DFT results

Formula; Space group; Case; Method; Result; lab value
ScPdPtGa; F-43m; (111) surface, ending in Sc over Pt and, on the other side, ending in Pd over Ga; r2SCAN; "surface energy γ̄ (mean of top and bottom surfaces) 1.39 J m⁻²; half the trace of the mean surface stress tensor (tensile positive) 3.0 N/m"; -
1T-PdSe2; -; -; LDA; lowest optical phonon frequency at Γ (imaginary shown as negative) 115.7 cm-1; -
SrZn2GaGe (strontium zinc gallium germanide); Imm2; -; r2SCAN; "real part of the dielectric function at 633 nm 10; imaginary relative permittivity (2nk) at 633 nm 20"; -
Ag2SiTe3; P2_1/c; -; r2SCAN+rVV10; formation enthalpy -0.07 eV atom⁻¹; -
Y-Sc-Ga compound YScGa6; P-6m2; -; r2SCAN; "electron occupation of the 4p subshell per gallium atom 2.1; occupied Ga 4p band center relative to the Fermi level -3.70 eV"; -
Sr7Nb6O21 (strontium niobium oxide); R-3; -; r2SCAN; "Nb–O nearest-neighbor distance 1.86 Å; Sr–O nearest-neighbor distance 2.56 Å"; -
C17H15ClO5; P-1; -; r2SCAN+rVV10; "average Bader volume per C atom 9.5 Å3; average Bader volume per H atom 6.1 Å3; average Bader volume per O atom 15.6 Å3; average Bader volume per Cl atom 28.0 Å3"; -
Fr2TaBr6 (francium tantalum bromide); Fm-3m; -; r2SCAN+rVV10; "effective density of states in the valence band at 300 K 6.6e+20 cm⁻³; ΔE to next VB (same spin) 2.25 eV; energy spacing ΔE between the α- and β-spin valence-band tops 2.30 eV"; -
trirutile O6Ta2V; -; -; HSE06; "maximum local magnetic moment 2.18 Bohr magnetons; magnetization 0.00 T; E(lowest non-FM order) − E(FM) -7 meV per magnetic atom"; -
Ag3CuIn4Te8 (silver copper indium telluride); P-4; -; r2SCAN+rVV10; electron effective mass m* 0.07 m₀; -
Ta-Rh-Pt compound Ta2RhPt; P4/mmm; -; r2SCAN; "volume-normalized absorption cross section of a small nanosphere in water (400–700 nm) 12 μm²/μm³; volume-normalized absorption cross section of a small nanosphere in water (700–1350 nm) 5.7 μm²/μm³"; -
CO3Sr; R3m; -1% uniaxial strain along [1-100]; PBEsol; "lowest optical phonon frequency at Γ (imaginary shown as negative) 122.4 cm-1; average high-frequency dielectric constant 2.903; static refractive index n(0) averaged over directions 1.704"; unstrained CO3Sr (aragonite type, Pnma): refractive index 1.62 (average over the principal directions)